Zn₂InSb₂ (Fmm2, orthorhombic) was studied in r2SCAN+SOC, where its cell volume equals 1029 Å³ and its number of formula units Z equals 8. Within DFT-PBEsol, ZrTi4N5 (C2/m) is found to have a unit cell volume of 196.6 Å³ and a number of atoms in the cell of 20. Within DFT-PBE, cubic BaTiO₃ (Pm-3m, cubic) is found to have a volume of the conventional unit cell of 64.98 Å³ and a number of atoms in the cell of 5. CsLiCu2Br4 (I222) was studied in DFT-HSE06, where its unit cell volume equals 545.4 Å³, its number of formula units Z equals 2 and its volume per atom equals 34.09 Å³. epsilon-InSe was studied in PET-OMat-S+D3(BJ) (machine-learned potential), where its unit cell volume (8 atoms) equals 234.3 Å³. Within DFT-r2SCAN, IrNi₇Ge₄ (P-3m1, trigonal) is found to have a cell volume V (12 atoms) of 142.0 Å³. Within PBE+D3(BJ), HfTaSe₄ (P2/m, monoclinic) is found to have a unit-cell volume (6 atoms) of 134.0 Å³. Within r2SCAN+rVV10, La₂ZnSnBi₃ (P-4m2, tetragonal) is found to have a unit cell volume (7 atoms) of 209.4 Å³. In6PAs5 (R3) was studied in PET-OMAD-S+D3(BJ) (machine-learned potential), where its cell volume (hexagonal axes, Z = 3) equals 968.0 Å³ and its volume per atom equals 26.89 Å³. NbWMoS6 (Cm) was studied in HSE06+D3(BJ), where its unit-cell volume equals 305.4 Å³ and its number of formula units Z equals 2. Within r2SCAN+D4, SbAsTe₃ (R3m, rhombohedral) is found to have a unit cell volume (hexagonal axes, Z = 3) of 460.9 Å³. Within DFT-r2SCAN, Pt₂Ge₃ (Pnma, orthorhombic) is found to have a unit cell volume of 352.2 Å³, a number of atoms in the cell of 20 and a volume per atom of 17.61 Å³. Pt₄TiSi₃ (Pm, monoclinic) was studied in DFT-PBEsol, where its unit cell volume (8 atoms) equals 123.1 Å³. TlBaVO₄ (Pnma, orthorhombic) was studied in DFT-r2SCAN, where its conventional cell volume equals 488.6 Å³, its number of formula units Z equals 4 and its volume per atom equals 17.45 Å³. Ca2LaSc (P4mm) was studied in DFT-PBEsol, where its conventional cell volume (4 atoms) equals 137.1 Å³ and its volume per atom equals 34.27 Å³. LiF (Fm-3m, cubic) was studied in DFT-PBEsol, where its unit cell volume (8 atoms) equals 64.37 Å³. NaLi2MoO4 (I-42m) was studied in DFT-PBEsol, where its unit cell volume equals 185.0 Å³, its number of atoms in the cell equals 16 and its volume per atom equals 11.56 Å³. Heusler Mn₂VAl (Fm-3m, cubic) was studied in OFR2, where its unit cell volume equals 193.9 Å³ and its number of atoms in the cell equals 16. Within r2SCAN+rVV10, Be2Si2As3P (C2) is found to have a unit cell volume of 291.5 Å³ and a number of atoms in the cell of 16. Within r2SCAN+rVV10, La₂NiAu₂ (C2/m, monoclinic) is found to have a volume of the unit cell of 475.4 Å³ and a number of formula units Z of 4. C15 HfCo₂ was studied in rVV10, where its cell volume V equals 327.4 Å³, its number of atoms in the cell equals 24 and its volume per atom equals 13.64 Å³. Y₅Pd₂Zn (I4/mcm, tetragonal) was studied in DFT-r2SCAN, where its unit cell volume equals 804.2 Å³ and its number of atoms in the cell equals 32. Within HISS, TaTiGeSi₃ (C2, monoclinic) is found to have a volume of the unit cell of 172.3 Å³, a number of formula units Z of 2 and a volume per atom of 14.36 Å³. Within MACE-MPA-0 (machine-learned potential), Na3As-type Na₃P is found to have a cell volume (8 atoms) of 187.8 Å³ and a volume per atom of 23.47 Å³.